{"compound": "Os5Gd2NaSi5", "space_group": "P4/nmm", "method": "r2SCAN", "unit cell volume (26 atoms) [Å³]": 453.2, "volume per atom [Å³]": 17.43}
{"compound": "KCa2Mo2O8(OH)·H2O", "space_group": "Cm", "method": "HSE06", "unit cell volume (Z = 2) [Å³]": 519.5}